Task: estimate the EAM (force field) result for Au3Co2Ti3 (space group P-62m, No. 189) (at 2 GPa).
Answer: average volume per atom 16.0 Å3/atom

Q: What does r²SCAN give for the (110) surface of YCrO4F (space group C2/m) (ending in F over O)?
A: The directionally averaged tensile surface stress is 0.2 N/m.

Task: estimate the r2SCAN+U result for AlCoCa2O5 (space group P1, No. 1).
Answer: energy above hull (E_hull) 36 meV atom⁻¹ and ρ 3.86 g cm⁻³

Q: What does HSE06 with spin–orbit coupling give for hole transport in monoclinic VAg3O4?
A: The S at carrier concentration 1e+18 cm⁻³ and T = 600 K is 697 μV/K, the S at carrier concentration 1e+19 cm⁻³ and T = 600 K is 499 μV/K, the S at carrier concentration 1e+20 cm⁻³ and T = 600 K is 303 μV/K and the S at carrier concentration 1e+21 cm⁻³ and T = 600 K is 122 μV/K.

Q: What does DD-RSH-CAM give for a Ta-site vacancy (V_Ta) in TaBa3NaO6 (space group R-3c, No. 167) (remark: further charges may be stable)?
A: The (2+/+) charge transition level above the VBM is 2.14 eV, the (2+/+) charge transition level below the CBM is 4.20 eV, the (+/0) charge transition level above the VBM is 2.23 eV, the (+/0) charge transition level below the CBM is 4.10 eV, the (0/-) charge transition level above the VBM is 2.82 eV and the (0/-) charge transition level below the CBM is 3.52 eV.

Task: estimate the r2SCAN with spin–orbit coupling result for SnS (space group Cmcm, No. 63) (remark: The undoped crystal's own electrons and holes change the coefficient by 10 μV/K or more up to 10¹⁹ per cm³ at 900 K, and the second set's often at heavier doping and lower temperature too. Those values hang on the gap, and on giving electrons and holes the same relaxation time. r2SCAN usually makes a gap too narrow. HSE06 gives these bands a gap of 1.31 eV).
Answer: undoped electrical conductivity over relaxation time along the a axis at 600 K 0.0014 ×10¹⁸ per Ω m s, undoped electrical conductivity over relaxation time along the a axis at 900 K 0.045 ×10¹⁸ per Ω m s, relaxation-time-normalized electrical conductivity of the undoped crystal parallel to the b axis at 600 K 0.0017 ×10¹⁸ per Ω m s, relaxation-time-normalized electrical conductivity of the undoped crystal parallel to the b axis at 900 K 0.057 ×10¹⁸ per Ω m s, relaxation-time-normalized electrical conductivity of the undoped crystal parallel to the c axis at 600 K 0.00083 ×10¹⁸ per Ω m s and relaxation-time-normalized electrical conductivity of the undoped crystal parallel to the c axis at 900 K 0.027 ×10¹⁸ per Ω m s

Q: What does r²SCAN give for La4Zn2In (space group R-3m)?
A: The formation energy from the elements is -0.30 eV per atom.

Q: What does PBEsol give for Pt2AgCu2In (space group P3m1)?
A: The N(E) within ~0.2 eV of E_F is 0.351 states/eV per atom.

Q: What does r²SCAN give for Al4ZnNi (space group I41/amd, No. 141)?
A: The unsigned quadrupole coupling constant (QCC) of Zn is 3.49 MHz, the max. NQR freq. (Zn) is 1.05 MHz, the electric field gradient (EFG) V_zz at aluminum nuclei is -1.47 ×10²¹ V/m², the η of the EFG at Al is 0.84, the unsigned quadrupole coupling constant (QCC) of Al is 5.23 MHz and the max. NQR freq. (Al) is 1.42 MHz.

Q: What does r²SCAN give for ZrTiO4 (space group P2/c)?
A: The vibrational contribution to the free energy at 50 K is 73 meV atom⁻¹, the vibrational contribution to the free energy at 100 K is 72 meV atom⁻¹, the vibrational contribution to the free energy at 200 K is 66 meV atom⁻¹, the vibrational contribution to the free energy at 298 K is 53 meV atom⁻¹, the vibrational contribution to the free energy at 600 K is -23 meV atom⁻¹ and the vibrational contribution to the free energy at 1000 K is -177 meV atom⁻¹.

Q: What does HSE06 give for NbZrO4F (space group P2221, No. 17)?
A: The computed minimum direct band gap is 4.74 eV and the computed SOC-corrected band gap is 4.69 eV.

Task: estimate the r²SCAN result for SrCaHf2O6 (space group Pmc21).
Answer: electric field gradient (EFG) V_zz at strontium nuclei -4.92 ×10²¹ V/m², η of the EFG at Sr 0.52, unsigned quadrupole coupling constant (QCC) of Sr 36.3 MHz, max. NQR freq. (Sr) 5.91 MHz, electric field gradient (EFG) V_zz at calcium nuclei -2.24 ×10²¹ V/m² and η of the EFG at Ca 0.09